First-principles data

SeTe5Zn6 (C2/m, no. 12) was studied in SevenNet-0 (machine-learned potential), where its bulk elastic modulus equals 54 GPa. Within DFT-r2SCAN, Hf5Pd3 (P4/mmm, no. 123) is found to have a bulk elastic modulus of 141 GPa. Mo4MnSi3 (I4/mcm) was studied in DFT-r2SCAN, where its bulk elastic modulus equals 229 GPa. GePtZr (F-43m, no. 216) was studied in DFT-PBEsol, where its bulk elastic modulus equals 160 GPa. Within r2SCAN+U, Ba2FeO6Zr (Fm-3m, no. 225) is found to have a bulk elastic modulus of 151 GPa. Within DFT-r2SCAN, Mg15Al (P-6m2) is found to have a bulk elastic modulus of 42 GPa. BaCa4P4Sr (C2/m, no. 12) was studied in DFT-r2SCAN, where its bulk elastic modulus equals 43 GPa. Within DFT-PBEsol, ordered Cd0.25Zn0.75Se (P-4m2, no. 115) is found to have a bulk elastic modulus of 62 GPa. ordered Ge0.125Si0.875C (P-4m2, no. 115) was studied in DFT-r2SCAN, where its bulk elastic modulus equals 223 GPa. Ba2CaSr3 (Amm2, no. 38) was studied in DFT-HSE06, where its bulk elastic modulus equals 10 GPa. Fe3Ni5Pt2 (P4/mmm, no. 123) was studied in DFT-PBEsol, where its bulk elastic modulus equals 228 GPa. SnV3 (Pm-3n, no. 223) was studied in DFT-r2SCAN, where its bulk elastic modulus equals 117 GPa. Within DFT-r2SCAN, Hf8Rh3Ag (P4/mmm) is found to have a bulk elastic modulus of 145 GPa. Within r2SCAN+U, Ca2MnSnO6 (P21/c) is found to have a bulk elastic modulus of 178 GPa. Within r2SCAN+rVV10, CLa (I4/mmm, no. 139) is found to have a bulk elastic modulus of 82 GPa. Within DFT-r2SCAN, Bi7O18Ta3 (C2/m, no. 12) is found to have a bulk elastic modulus of 85 GPa.